DFT results

compound & symmetry & method & result \\
\hline
LaRh$_{6}$Ga$_{12}$ & R-3m & r2SCAN meta-GGA & La 5d partial density of states at the Fermi level per eV per La atom 0.35; La 4f partial density of states at the Fermi level per eV per La atom 0.13; Rh 4d partial density of states at the Fermi level per eV per Rh atom 0.25; Ga 4s partial density of states at the Fermi level per eV per Ga atom 0.035; Ga 4p partial density of states at the Fermi level per eV per Ga atom 0.19 \\
La$_{2}$Rh$_{2}$Sn & C2/c & r2SCAN meta-GGA & La 5d partial density of states at the Fermi level per eV per La atom 0.67; La 4f partial density of states at the Fermi level per eV per La atom 0.078; Rh 4d partial density of states at the Fermi level per eV per Rh atom 0.50; Sn 5s partial density of states at the Fermi level per eV per Sn atom 0.036; Sn 5p partial density of states at the Fermi level per eV per Sn atom 0.50 \\